Computed values

Crystal; Space group; Case; Theory; Remark; Result; lab value
ordered YSc0.5In0.5N2; P4mm; (001)-plane biaxial strain: -2%; PBEsol on HSE06 bands + SOC; doubtful; "direction-averaged μe at 300 K 230.4 cm²/(V s); average in-plane electron mobility at 300 K (strain plane) 345.2 cm²/(V s); cross-plane electron mobility (normal to the strained plane, 300 K) 0.631 cm²/(V s); direction-averaged hole drift mobility at 300 K 98.69 cm²/(V s); average hole mobility in the strained plane at 300 K 145.6 cm²/(V s); mobility of holes along the normal to the strained plane at T = 300 K 4.930 cm²/(V s)"; -
ordered PbS0.5Se0.5; R-3m; -; PBEsol on HSE06 bands + SOC; -; "direction-averaged μe at 300 K 610.0 cm²/(V s); ab-plane electron mobility μe at T = 300 K 616.8 cm²/(V s); electron mobility parallel to c at 300 K 596.3 cm²/(V s); direction-averaged hole drift mobility at 300 K 606.4 cm²/(V s); in-plane (ab) hole mobility at 300 K 614.1 cm²/(V s); 300 K hole mobility along the crystallographic c axis 591.2 cm²/(V s)"; -
wurtzite ZnS; P63mc; -1.5% uniaxial strain along [1-100]; PBEsol on HSE06 bands + SOC; -; "direction-averaged μe at 300 K 442.0 cm²/(V s); longitudinal electron mobility (parallel to stress, 300 K) 423.6 cm²/(V s); mean transverse electron mobility (⊥ to the loading axis, 300 K) 451.2 cm²/(V s); direction-averaged hole drift mobility at 300 K 53.02 cm²/(V s); hole mobility along the stress direction at 300 K 95.09 cm²/(V s); average hole mobility perpendicular to the stress at 300 K 31.98 cm²/(V s)"; unstrained ZnS (phase not stated): electron mobility = 180 cm²/(V s) (300 K, high-purity), hole mobility = 10 cm²/(V s) (300 K, high purity)
wurtzite BeTe; P6_3mc; (0001)-plane biaxial strain: -1.2%; PBEsol on HSE06 bands + SOC; doubtful; "direction-averaged μe at 300 K 431.9 cm²/(V s); average in-plane electron mobility at 300 K (strain plane) 369.4 cm²/(V s); cross-plane electron mobility (normal to the strained plane, 300 K) 557.0 cm²/(V s); direction-averaged hole drift mobility at 300 K 984.9 cm²/(V s); average hole mobility in the strained plane at 300 K 1248 cm²/(V s)"; unstrained BeTe (zincblende, F-43m): hole mobility = 20 cm²/(V s) (298 K)